Task: estimate the DFT-LDA result for zinc-blende HgSe in F-43m.
Answer: volume of the unit cell 226.8 Å³ and number of formula units Z 4

Q: What does PBEsol+D3(BJ) give for AlTe in C2/m?
A: The cell volume (Z = 12) is 689.0 Å³ and the volume per atom is 28.71 Å³.

Q: What does r²SCAN give for RbMo3Te3 in P6_3/m?
A: The conventional cell volume (14 atoms) is 401.5 Å³ and the volume per atom is 28.68 Å³.

Task: estimate the DFT-LDA result for Ni6SnSb in P-6m2.
Answer: conventional cell volume (8 atoms) 96.96 Å³

Q: What does GGA-PBEsol give for Ru2P3 in P6_3/mmc?
A: The unit-cell volume is 148.1 Å³ and the number of formula units Z is 2.

Q: What does GGA-PBEsol give for Rb in Im-3m?
A: The unit cell volume is 172.4 Å³ and the number of atoms in the cell is 2.

Task: estimate the r²SCAN+D4 result for Lu2Hg9Ge4F24 in P-1.
Answer: cell volume V 618.9 Å³, number of atoms in the cell 39 and volume per atom 15.87 Å³

Task: estimate the GGA-PBEsol result for InP in R-3m.
Answer: unit cell volume (hexagonal axes, 12 atoms) 310.1 Å³

Q: What does r²SCAN give for V4Fe3CoPt2Ni6 in C2?
A: The unit-cell volume is 383.9 Å³, the number of atoms in the cell is 32 and the volume per atom is 12.00 Å³.

Q: What does GGA-PBE give for HfTiSi2 in Pmc2_1?
A: The volume of the unit cell is 129.1 Å³, the number of formula units Z is 2 and the volume per atom is 16.13 Å³.

Q: What does SevenNet-l3i5+D3(BJ) (machine-learned potential) give for P3Cl in Cmc2_1 (remark: doubtful: it relaxed to a cell whose proportions differ from the given one's by over 8%)?
A: The conventional cell volume is 307.8 Å³, the number of formula units Z is 4 and the volume per atom is 19.24 Å³.

Task: estimate the r²SCAN result for Cu3InO6 in Cmmm (remark: doubtful).
Answer: conventional cell volume (Z = 2) 209.6 Å³

Task: estimate the PET-MAD-S 1.6 (machine-learned potential) result for GaAsSSe3 in P1.
Answer: unit cell volume (6 atoms) 161.3 Å³

Task: estimate the HSE result for Ag4MoWO8 in F-43m.
Answer: volume of the conventional unit cell (56 atoms) 833.5 Å³

Q: What does GGA-PBEsol give for Ru2PtNiAl4 in P4mm?
A: The unit-cell volume is 104.8 Å³ and the number of formula units Z is 1.

Q: What does GGA-PBEsol give for Bi2CN2O2 in P-3m1?
A: The unit cell volume (7 atoms) is 108.3 Å³ and the volume per atom is 15.47 Å³.